Q: What does r2SCAN+rVV10 give for orthorhombic MgSb2 (space group No. 71)?
A: The mean energy for a set of vacant lattice sites is 0.63 eV.

Q: What does r2SCAN+rVV10 give for triclinic InPSe2S2 (space group No. 1)?
A: The elastic stiffness constant C44 is 22.6 GPa, the elastic stiffness constant C55 is 22.0 GPa, the elastic stiffness constant C66 is 13.9 GPa, the elastic stiffness constant C14 is 2.4 GPa, the elastic stiffness constant C15 is -1.6 GPa and the elastic stiffness constant C16 is -0.8 GPa.

Task: estimate the r²SCAN result for BaSr2In4 (space group Immm).
Answer: width of the hyperbolic region 0.34 eV and absorptive part ε2 of the interband dielectric function averaged from 800 to 2500 nm 17

Task: estimate the r²SCAN result for cubic In4GeS4 (space group No. 205).
Answer: average In vibrational frequency ωav 118 1/cm, average Ge vibrational frequency ωav 175 1/cm and average S vibrational frequency ωav 240 1/cm

Q: What does HSE06+SOC give for n-type conduction in fluornatrocoulsellite (AlMg3CaNa3F14)?
A: The thermopower S with 1e+18 carriers/cm³ at room temperature is -420 μV K⁻¹, the thermopower S with 1e+19 carriers/cm³ at room temperature is -229 μV K⁻¹ and the thermopower S with 1e+20 carriers/cm³ at room temperature is -76 μV K⁻¹.

Q: What does HSE give for an interstitial F atom in La40O60 glass (average over sites, Fermi level at the valence band maximum, referenced to the F2 molecule) (remark: this method failed its lab check; a learned potential made the glass)?
A: The formation energy of the defect with charge 0 is -2.44 eV and the formation energy of the defect with charge -1 is -1.68 eV.

Task: estimate the r²SCAN result for Ca6Si2Sb (space group Immm).
Answer: reflectance at 450 nm 48 %, reflectance at 550 nm 37 %, reflectance at 633 nm 38 % and reflectance at 650 nm 39 %

Q: What does r²SCAN give for tetragonal ZrS (space group No. 129) (for T = 600 K)?
A: The median group velocity of heat-carrying phonons along the direction of highest thermal conductivity is 2.4 km/s and the κ-weighted median phonon lifetime for transport along the most conductive direction is 1.3 ps.

Task: estimate the r²SCAN result for monoclinic AgCoLa2 (space group No. 11).
Answer: modulus of elasticity in shear 15.8 GPa, Young's modulus (Y) 42.4 GPa, transverse contraction ratio 0.34, D_calc 7.13 g/cm^3, K 43.4 GPa and elastic anisotropy index Aᵁ 0.65

Q: What does PBE+D3 give for monoclinic MnB4 (space group No. 14)?
A: The ΔEf is -0.3 eV atom⁻¹.

Q: What does r2SCAN+rVV10 give for the (112) face of monoclinic HfMgAc2S6 (space group No. 14)?
A: The specific surface energy is 0.9 J m-2.

Task: estimate the r²SCAN result for orthorhombic AlMgBa2Si2 (space group No. 72).
Answer: Curie temp. 92 K, molecular-field ordering temperature 136 K, paramagnetic Curie temperature θp 136 K and magnon energy bandwidth 336 meV

Q: What does r²SCAN give for trigonal FeV2 (space group No. 164) (2.5 GPa) (remark: without LO-TO splitting)?
A: The highest phonon wavenumber at q = 0 (without LO–TO splitting) is 324 1/cm.

Task: estimate the r²SCAN result for orthorhombic SnAu10Ba (space group No. 47).
Answer: density of states at the Fermi level 0.35 per eV per atom

Task: estimate the HSE result for orthorhombic Ti6Mn2Sr7BaO24 (space group No. 38).
Answer: computed bandgap energy 2.2 eV

Q: What does HSE give for tetragonal Ta2TiO6 (space group No. 136)?
A: The largest absolute integrated magnetization in any Ti atomic sphere is 1.16 μB.